{"compound": "Cd3ZnSe2Te2", "space_group": "Pmm2", "system": "neutral Cd vacancy (site 3 of 3), 32-atom cell, from the pure elements", "method": "PBEsol", "defect formation energy [eV]": 2.46}
{"compound": "Nb4Rh", "space_group": "R-3m", "system": "neutral carbon interstitial, 35-atom cell, Nb-rich", "method": "N12", "remark": "doubtful: it includes the strain energy of another functional's geometry", "defect formation energy [eV]": -0.26}
{"compound": "ScInAl2N4", "space_group": "P3m1", "system": "neutral Li interstitial, 32-atom cell, from the pure elements", "method": "PBEsol", "defect formation energy [eV]": 1.18}
{"compound": "SrCoGe2", "space_group": "R-3m", "system": "neutral cobalt vacancy, 32-atom cell, from the pure elements", "method": "PET-OMat-S (machine-learned potential)", "defect formation energy [eV]": 0.77}